First-principles data

At the r2SCAN+rVV10 level, Ba3Ce2PaP6 (C2/m) shows a Ce magnetic moment of 0.59 Bohr magnetons and a Pa magnetic moment of -0.03 Bohr magnetons.
At the r2SCAN+rVV10 level, cubic NaEuHgSb (F-43m) shows a Eu magnetic moment of 6.88 Bohr magnetons and a Sb magnetic moment of -0.07 Bohr magnetons.
At the r2SCAN+U level, rhombohedral AgPuF6 (R-3) shows an Ag magnetic moment of -0.12 Bohr magnetons and a Pu magnetic moment of 2.83 Bohr magnetons.
At the r2SCAN+rVV10 level, monoclinic K3MnPu2Se6 (C2/m) shows a Mn magnetic moment of 4.46 Bohr magnetons and a Pu magnetic moment of 4.56 Bohr magnetons.